First-principles data

Al₄MnCu (P4/mmm, tetragonal)
functional: PET-OMat-S (machine-learned potential)
E_f: -0.2 eV atom⁻¹

Ti₃AlN (Cmcm, orthorhombic)
functional: r²SCAN
E_f: -1.1 eV atom⁻¹

WB₆ (P1̄, triclinic)
functional: r²SCAN
E_f: -0.1 eV atom⁻¹

CrPd₆Ga (P4/mmm, tetragonal)
functional: r²SCAN
E_f: -0.3 eV atom⁻¹